{"compound": "Sn2BiNbO6", "space_group": "R3", "system": "2D slab, layer count 2", "method": "rev-vdW-DF2", "calculated E_g (direct) [eV]": 2.443}
{"compound": "AlB3N4", "space_group": "P-4m2", "method": "PBE0@PBE", "calculated E_g (direct) [eV]": 5.515}
{"compound": "alpha-AlPO4", "system": "+1.6% equibiaxial strain in (0001)", "method": "GGA-PBEsol", "calculated E_g (direct) [eV]": 5.677}
{"compound": "zinc-blende GaAs", "system": "at 1 gigapascals", "method": "GW (G0W0 from PBE)", "calculated E_g (direct) [eV]": 1.107, "expt.": "GaAs (zincblende, F-43m) at ambient pressure: band gap 1.43 eV"}
{"compound": "BaGaGeH", "space_group": "P3m1", "method": "HSE06@PBE", "calculated E_g (direct) [eV]": 0.699}
{"compound": "Li2CN2", "space_group": "I4/mmm", "system": "+1.5% equibiaxial strain in (001)", "method": "HSE06", "calculated E_g (direct) [eV]": 4.876}
{"compound": "wurtzite SiGe", "space_group": "P63mc", "system": "(11-20) surface, 5.9 Å film, hydrogen-capped", "method": "GGA-PBE", "calculated E_g (direct) [eV]": 2.546}
{"compound": "LuCuS2", "space_group": "P3m1", "method": "HSE06", "calculated E_g (direct) [eV]": 3.175}